Calculated properties

The (110) face of NaAlSe₂ (No. 140) was studied in r2SCAN meta-GGA (remark: may be polar), where its γ_surf equals 0.95 J/m^2.

Within r2SCAN+rVV10, Fd-3m TiW(100) [bcc (100)] on P63/mmc AuSn(10-11) is found to have an ideal work of separation of 3.35 J/m^2, a shortest distance across the interface of 2.69 angstrom and an interfacial contact potential of -0.44 eV.

Within GGA-PBEsol, Mg₂BeHgZn₂Te₆ (No. 5) (remark: doubtful) is found to have a relative permittivity εr (electronic contribution, averaged over directions) of 8.292 and a n_avg (long-wavelength limit, mean over directions) of 2.880.

La₃Rh₄In₇ (No. 12) was studied in r2SCAN meta-GGA, where its plasma energy equals 3.16 eV, its RMS Fermi velocity equals 4.20 ×10⁵ m/s, its ρ0λ product equals 21.6 ×10⁻¹⁶ Ω m², its lowest Drude plasma frequency equals 2.09 eV, its maximum plasma energy ħω_p equals 4.18 eV and its ρ0λ along the best axis equals 12.8 ×10⁻¹⁶ Ω m².

Within r2SCAN with HSE06 band edges, Co on Zn's site in CaZn2As2 (P-3m1) is found to have an ε(-/0) − Ev of 0.51 eV and an Ec − ε(-/0) of 0.77 eV.

Within HSE06 + spin-orbit coupling, Ru₂NbAl (No. 225) is found to have an intrinsic carrier concentration ni at room temperature of 2e+17 cm⁻³, an intrinsic carrier concentration ni at T = 600 K of 4.2e+18 cm⁻³ and an intrinsic carrier concentration ni at T = 900 K of 1.6e+19 cm⁻³.

NaLiC₁₂ (No. 71) (spin-orbit: if heavy) was studied in anisotropic Eliashberg theory in r2SCAN, where its anisotropic Eliashberg Tc with the r2SCAN functional (incl. SOC correction, if any) equals 2.0 K.

Within r2SCAN meta-GGA, Rb₂LiAl₃H₁₂ (No. 166) is found to have an effective mass of electrons of 0.50 mₑ.

Within r2SCAN meta-GGA, Ni₂ZnGa (No. 225) is found to have a reflectivity for light of wavelength 450 nm of 31 %, a reflectivity for light of wavelength 550 nm of 49 %, a reflectivity for light of wavelength 633 nm of 54 % and a reflectivity for light of wavelength 650 nm of 56 %.

Within r2SCAN+rVV10 with HSE06 band edges, P4/nmm LaOBr(001) on R-3m KYS2(10-14) is found to have a valence-band offset (film minus the substrate) of -1.96 eV and a conduction-band offset (film minus the substrate) of -0.183 eV.

the cubic barium stannate (100)/rhombohedral barium orthovanadate (0001) heterojunction was studied in r2SCAN+rVV10 with HSE06 band edges, where its valence-band offset (film minus the substrate) equals 0.90 eV and its conduction-band offset (film minus the substrate) equals -1.86 eV.

Within r2SCAN meta-GGA, MgNi₂Pd₈ (No. 2) is found to have a magnetic polarization J of 0.25 T and a spin polarization at the Fermi level of -51 %.

CrI3 (R-3) was studied in r2SCAN+U+rVV10, where its VB effective density of states at room temperature equals 7e+19 cm⁻³, its splitting between the top valence band and the next same-spin band equals 0.00 eV and its depth of the opposite-spin valence-band top below the VBM equals 0.17 eV.

melt-quenched amorphous molybdenum-copper-zirconium (58 at.% Mo, 23 at.% Cu and 19 at.% Zr) was studied in r2SCAN meta-GGA (remark: a learned potential made the glass; this method failed its lab check), where its total thermal conductivity κ at room temperature equals 6.31 W/m-K, its κe at room temperature equals 5.58 W/m-K and its vibrational thermal conductivity at room temperature equals 0.73 W/m-K.

BiCuW₂O₈ (No. 2) was studied in r2SCAN shifted to the HSE06 gap + spin-orbit coupling, where its static index of refraction (electronic only) equals 2.43, its optical dielectric constant equals 5.88, its RI at 589 nm equals 2.75, its long-wavelength Δn equals 0.373, its birefringence at 589 nm equals 0.641 and its direct-transition absorption onset at α = 1 × 10⁴ cm⁻¹ equals 2.04 eV.

Within vdW-DF3-opt2, C14 YOs2 (P63/mmc) is found to have a cell volume per atom of 17.8 Å³ per atom.